Computed values

Compound & Space group & Method & Result \\
\hline
cubic potassium auride & Pm-3m, cubic & r2SCAN+rVV10 & volume of the unit cell 57.32 Å³; number of atoms in the cell 2 \\
trigonal Sr$_2$SI$_2$ & P-3m1, trigonal & PET-OMat-S+D3(BJ) (machine-learned potential) & unit cell volume (Z = 1) 181.2 Å³ \\
tetragonal Ba$_5$O$_2$S$_3$ & I4/mmm, tetragonal & r2SCAN+rVV10 & cell volume 623.8 Å³; number of atoms in the cell 20 \\
rhombohedral cesium sodium lanthanum bromide (CsNa$_2$LaBr$_6$) & R3, rhombohedral & GGA-PBEsol & volume of the conventional unit cell (hexagonal axes, 30 atoms) 1059 Å³ \\
tetragonal barium calcium titanium oxide (BaCaTi$_2$O$_6$) & P4/mmm, tetragonal & MACE-MPA-0+D3(BJ) (machine-learned potential) & unit cell volume 121.9 Å³; number of formula units Z 1; volume per atom 12.19 Å³ \\
α-hafnium nitride iodide & - & r2SCAN+rVV10 & cell volume 142.4 Å³; number of formula units Z 2 \\
La4Ni6Pt2SiGe7 & I-42m & r2SCAN+rVV10 & conventional cell volume 690.2 Å³; number of atoms in the cell 40; volume per atom 17.25 Å³ \\
trigonal RhAg$_2$Cu$_3$ intermetallic & P3m1, trigonal & MACE-MPA-0 (machine-learned potential) & unit-cell volume (6 atoms) 87.57 Å³ \\
monoclinic copper magnesium nickel oxide (CuMgNi$_3$O$_5$) & C2/m, monoclinic & r2SCAN+rVV10 & volume of the conventional unit cell 364.4 Å³; number of atoms in the cell 40 \\
cubic calcium yttrium oxide (CaY$_2$O$_4$) & Fd-3m, cubic & r²SCAN & unit cell volume (56 atoms) 887.7 Å³ \\
orthorhombic rubidium potassium palladium bromide (RbKPdBr$_4$) & Pmmm, orthorhombic & rSCAN & cell volume V (Z = 1) 250.2 Å³ \\
wurtzite gallium monoarsenide & P6$_3$mc, hexagonal & rev-vdW-DF2 & volume of the unit cell 92.14 Å³; number of formula units Z 2 \\